Simulation summary

Q: What does r2SCAN+rVV10 give for Cs2Li2ThSe4 (cesium lithium thorium selenide) (C2/m)?
A: The E above hull is 0.0 meV atom⁻¹, the energy of cohesion is 4.17 eV/atom, the volumetric mass density is 5.10 g/cm3 and the formation enthalpy with spin-orbit coupling is -1.731 eV/atom.

Q: What does r2SCAN+U give for Cs4PuO5 (I4)?
A: The E above hull is 11 meV atom⁻¹ and the volumetric mass density is 5.85 g/cm3.

In the lab, Na3ZnB5O10 (P21/c) shows a density of 2.668 g/cm³ (calculated from X-ray cell, X-ray diffraction).
Q: What does r²SCAN give for Na3ZnB5O10 (P2_1/c)?
A: The E above hull is 0.0 meV atom⁻¹, the energy of cohesion is 5.79 eV/atom and the volumetric mass density is 2.72 g/cm3.

Task: estimate the r2SCAN+U result for Na3CeBr6 (sodium cerium bromide) (R3).
Answer: E above hull 16 meV atom⁻¹ and volumetric mass density 3.55 g/cm3

Q: What does r2SCAN+U give for Cs2U3(HPO3)4(PO4)2 (C2/m)?
A: The E above hull is 0.0 meV atom⁻¹ and the volumetric mass density is 4.48 g/cm3.

Task: estimate the r2SCAN+rVV10 result for Rb2PtS2 (rubidium platinum sulfide) (Immm).
Answer: E above hull 0.0 meV atom⁻¹, energy of cohesion 3.89 eV/atom, volumetric mass density 5.54 g/cm3 and formation enthalpy with spin-orbit coupling -1.094 eV/atom

Task: estimate the r2SCAN+rVV10 result for SrYAgTe3 (strontium yttrium silver telluride) (Pnma).
Answer: E above hull 0.0 meV atom⁻¹, energy of cohesion 4.26 eV/atom, volumetric mass density 5.95 g/cm3 and formation enthalpy with spin-orbit coupling -1.423 eV/atom

Q: What does r²SCAN give for Ca2(O2)F2 (C2/m)?
A: The E above hull is 5 meV atom⁻¹, the energy of cohesion is 5.13 eV/atom and the volumetric mass density is 3.18 g/cm3.